Q: What does r2SCAN+rVV10 give for the cesium gold telluride Cs3AuTe2 (R-3c, No. 167)?
A: The magnetic moment is 0.00 μB/formula unit.